## melt-quenched amorphous indium magnesium tungsten oxide (In0.67Mg0.19W0.14O1.615)
r2SCAN+rVV10 results
remark: a learned potential made the glass; this method failed its lab check; its conductivities tend to be low
Allen-Feldman thermal conductivity (100 K): 0.414 W/(m K)
Allen-Feldman thermal conductivity (150 K): 0.548 W/(m K)
Allen-Feldman thermal conductivity (200 K): 0.640 W/(m K)
Allen-Feldman thermal conductivity (250 K): 0.703 W/(m K)
Allen-Feldman thermal conductivity (400 K): 0.799 W/(m K)
Allen-Feldman thermal conductivity (500 K): 0.827 W/(m K)